Calculated properties

At the G0W0 from r2SCAN level, Bi4O7 (P-1) shows a theoretical G0W0 direct quasiparticle gap of 2.51 eV.